Formula; Space group; Case; Theory; Median optical excitation energy [eV]
SiO2; P6322; -0.8% uniaxial strain along [11-20]; HSE06+BSE; 11.28
LiSeAsS; Cm; -0.5% biaxial strain in the (100) plane; HSE06+BSE; 1.649